First-principles data

Compound  Functional  net magnetization [μ_B/atom]
rock salt titanium(IV) carbide  r2SCAN  0.00